Computed values

1. ReWCr₁₀ in #2: HISS+SOC cell volume per atom 11.9 Å^3/atom
2. half-Heusler ScNiSb in #216, neutral Sb vacancy (VSb), in the antimony-rich limit: r²SCAN (remark: ends as Ni on Sb's site beside a vacancy of Ni) ΔEf 4.66 eV